Simulation summary

FeNi4Pt4Ru (space group P4mm) (biaxially strained by +1.5% in the (110) plane, cell otherwise fixed) was studied in GGA-PBEsol, where its calculated energy gap equals 0.00 eV.

Pt2As (space group P63/mmc) was studied in r2SCAN meta-GGA, where its Fermi-level DOS projected onto Pt 5d orbitals (per eV per Pt atom) equals 0.19, its Fermi-level DOS projected onto As 4s orbitals (per eV per As atom) equals 0.048 and its Fermi-level DOS projected onto As 4p orbitals (per eV per As atom) equals 0.36.

Within r2SCAN meta-GGA, Hf2IrRh (space group Cmcm) is found to have a reflectance at 450 nm of 43 %, a reflectance at 550 nm of 49 %, a reflectance at 633 nm of 52 % and a reflectance at 650 nm of 53 %.

TaNiCo4 (space group F-43m) was studied in PBEsol+SOC, where its density of states within about 0.2 eV of the Fermi energy equals 1.719 states/eV per atom, its maximum spin magnetic moment on a single atom equals 0.936 Bohr magnetons and its largest orbital moment magnitude on any atom equals 0.067 Bohr magnetons.

Cl4Sn (space group P2_1/c) was studied in r²SCAN+rVV10, where its volume per atom equals 29.8 Å3/atom.

Within r²SCAN+rVV10 with HSE06 band edges, interstitial Sb in InAlSb2 (space group I-42d) (remark: further charges may be stable) is found to have a zero-phonon line energy E_ZPL for capture of a hole by the defect with charge -1 of 0.83 eV, a relaxation energy for hole capture in charge state -1 of 0.12 eV, a mean phonon energy ħω for hole capture at q = -1 of 21 meV, a lower-bound Huang-Rhys factor for capture of a hole by the defect with charge -1 of 5.9, a crossing-point barrier for nonradiative multiphonon hole capture by the center in charge state -1 of 0.99 eV and a vertical emission energy for radiative hole capture by the -1 state of 0.70 eV.

LaSe8Ti4 (space group R-3m) was studied in r2SCAN meta-GGA, where its average QTAIM atomic volume of La equals 22.6 Å³, its average QTAIM atomic volume of Ti equals 10.1 Å³ and its average QTAIM atomic volume of Se equals 32.6 Å³.

Within r²SCAN+rVV10, amorphous Nb57La43 oxide (remark: a learned potential made the glass) is found to have a mass density of 5.29 g/cm3.